Simulation summary

When TbHoCo<sub>4</sub> (F-43m) is calculated with r2SCAN meta-GGA, the E<sub>form</sub> is -0.13 eV per atom.
When a Fe<sub>Mg</sub> center in Bi<sub>6</sub>MgO<sub>8</sub>(SO<sub>4</sub>)<sub>2</sub> (C2) is calculated with r2SCAN with HSE06 band edges, the FWHM at 300 K of the luminescence from hole capture by a centre of charge 0 is 0.65 eV.
When La2Au3Al4Sb (P-4m2) is calculated with r2SCAN meta-GGA, the unscreened plasma frequency is 4.06 eV, the square root of the mean-square Fermi velocity is 6.28 ×10⁵ m/s, the λ × ρ<sub>0</sub> is 19.7 ×10⁻¹⁶ Ω m², the lowest Drude plasma frequency is 2.98 eV, the largest principal plasma frequency is 4.50 eV and the ρ × λ (best axis) is 16.4 ×10⁻¹⁶ Ω m².
We ran r2SCAN meta-GGA on the (11-1) surface of TlNbO4 (P2/c) and found that its E<sub>surf</sub> is 0.81 J/m^2.
When La<sub>4</sub>SnAsSe<sub>2</sub> (P2/m) is calculated with r2SCAN+rVV10, the average volume per atom is 30.4 Å³ per atom.
When Ta<sub>4</sub>W<sub>4</sub>TiRu (P-1) is calculated with PET-OMat-S (machine-learned potential), the average volume per atom is 16.7 Å³ per atom.
When Ca<sub>3</sub>Fe<sub>2</sub>O<sub>7</sub> (Cmc2<sub>1</sub>) is calculated with r2SCAN+U, the volume dependence of the magnetic moment, ∂ln m/∂ln V is 0.19 and the bulk modulus of elasticity is 147 GPa.
When Rb2IrF6 (P-3m1) is calculated with r2SCAN meta-GGA, the √⟨u²⟩ per Cartesian component for Rb at 0 K is 0.052 Å, the √⟨u²⟩ per Cartesian component for Ir at 0 K is 0.035 Å and the √⟨u²⟩ per Cartesian component for F at 0 K is 0.071 Å.